Computed values

According to RPBE, Chevrel-phase SnMo6S8(10-11) surface has a ΔE_CO* (RPBE) of -1.01 eV.
At the r2SCAN level, beta-Lu2Si2O7 shows a distance to the convex hull of 0.0 meV atom⁻¹, a cohesive energy E_c of 6.93 eV atom⁻¹ and a density of 6.24 g/cm3. In experiments on it, the density is 6.23 g/cm³ (thortveitite type, monoclinic).
At the HSE06 level, rhombohedral CdInAsTe (space group R3m, #160) shows an electron effective mass of 0.03 m₀.
According to r2SCAN, tetragonal sodium zirconium molybdenum oxide (Na4ZrMo4O16) (space group I41/a, #88) has a Zr 4d orbital occupancy per atom of 1.6, a Zr 4d-band center vs. VBM (occupied states) of -3.29 eV, a Mo 4d orbital occupancy per atom of 3.4, a Mo 4d-band center vs. VBM (occupied states) of -3.67 eV, an O 2p orbital occupancy per atom of 4.8 and an O 2p-band center vs. VBM (occupied states) of -1.96 eV.
According to r²SCAN+U, rhombohedral manganese chromium oxide (Mn3CrO6) (space group R-3, #148) (at 600 K) has a 50% thermal conductivity accumulation frequency of 70 cm⁻¹ and a 90% thermal conductivity accumulation frequency of 228 cm⁻¹.
According to r2SCAN, α-CsSO2F (space group Pnma, #62) has a centre of the most intense infrared absorption band of 1175 cm⁻¹, an integrated intensity of the strongest infrared absorption band of 672 km/mol, a ΣI_IR of 1480 km/mol and a maximum polar-mode LO frequency ω_LO of 1231 cm⁻¹.
According to HSE06, monoclinic Co2PdPt6 intermetallic (space group C2/m, #12) has a computed E_gap of 0.00 eV.
According to r²SCAN shifted to the HSE06 gap, monoclinic Cd3(SeO3)2Cl2 (space group C2/m, #12) has a static index of refraction (electronic only) of 1.88, an ion-clamped dielectric constant of 3.53, a n at 589 nm of 1.92, a long-wavelength birefringence of 0.092, a birefringence at a wavelength of 589 nm of 0.099 and an Abbe value of 32.
At the r²SCAN+rVV10 level, amorphous Sn54Zn31Zr8In7 oxide (remark: a learned potential made the glass; this method failed its lab check; its conductivities tend to be low) shows a 600 K thermal conductivity by the Allen-Feldman (AF) method of 0.940 W m-1 K-1.
According to r2SCAN, LaAg2BiS4 (space group P2/m) has a bulk-to-shear modulus ratio of 4.27, a longitudinal speed of sound of 3.64 km s⁻¹, a shear wave velocity of 1.54 km s⁻¹, an average speed of sound of 1.74 km s⁻¹, a Θ_D of 182 K and a minimum lattice thermal conductivity of 0.46 W m-1 K-1.
According to SevenNet-l3i5 (machine-learned potential), monoclinic In3AlP2Sb2 (space group Pm, #6) has a lowest ω_opt(Γ) (< 0 if imaginary) of 24.83 cm⁻¹.
At the r²SCAN+rVV10 shifted to the HSE06 gap level, trigonal rubidium lithium aluminum bromide (Rb2LiAlBr6) (space group P-3m1, #164) shows an ordinary refractive index at 589 nm of 1.83 and an index of refraction along c at a wavelength of 589 nm of 1.82.